We ran r2SCAN+rVV10 on tetragonal HgCdTe2(100) [zincblende (110)] with a monoclinic strontium metasilicate (10-1) overlayer and found that its W_sep is 0.63 J m-2, its shortest interatomic distance across the interface is 2.20 Å and its interface dipole is -0.33 eV.
We ran r2SCAN on YMg2ZrAu4 (P4/mmm) and found that its plasma frequency along the a axis is 5.5 eV and its ωp (E ∥ c) is 5.7 eV.
When Mn2AlGaN (P4/mmm) is calculated with MACE-MPA-0 (machine-learned potential) (remark: without LO-TO splitting), the highest phonon wavenumber at q = 0 (without LO–TO splitting) is 728 cm^-1.
When ScRuB4 (Cmmm) is calculated with r2SCAN, the average volume per atom is 9.4 Å3/atom.
We ran r2SCAN on La2Pd2SiAs (P-6m2) and found that its EFG Vzz (As) is -9.23 ×10²¹ V/m², its quadrupole asymmetry parameter for arsenic is 0.00, its magnitude of e²qQ/h at the As site is 69.4 MHz and its highest nuclear quadrupole resonance frequency of arsenic is 34.7 MHz.
We ran r2SCAN+rVV10 on zirconium trichloride (ZrCl3) (C2/m) and found that its average Zr Bader charge is 1.99 e and its average Cl Bader charge is -0.66 e.
We ran PBEsol+SOC on LiZrPdAl (F-43m) (remark: doubtful) and found that its directionally averaged hole effective mass (harmonic mean) is 0.897 m_0.
When Ti2Sn (P63/mmc) is calculated with WC+SOC (remark: doubtful: the average over energy may be far from the value at the Fermi level itself, and can even change the other way), the density of states within about 0.4 eV of the Fermi energy is 0.959 states/eV per atom.
We ran SevenNet-l3i5 (machine-learned potential) on Zr2CrAg (P4/mmm) (+1% biaxial strain parallel to (001)) and found that its average volume per atom is 18.6 Å3/atom.
We ran r2SCAN+SOC on MgHgS2 (P-4m2) and found that its undoped Seebeck coefficient at 900 K is -594 μV K⁻¹.
We ran optB86b-vdW on SiSe (R3m) and found that its mass per unit volume is 4.23 g/cm^3 and its energy relative to competing phases is 314 meV atom⁻¹.
We ran r2SCAN+rVV10 shifted to the HSE06 gap on C6H16I2N2Pt (C2/c) and found that its direct absorption onset at α = 1 μm⁻¹ is 3.54 eV, its theoretical E_onset − Eg is 0.03 eV, its direct absorption onset at α = 10 μm⁻¹ is 3.88 eV, its coefficient of direct absorption for 589 nm light is 0.00 per μm and its ideal PCE at 0.5 μm absorber thickness (direct transitions only) is 1.1 %.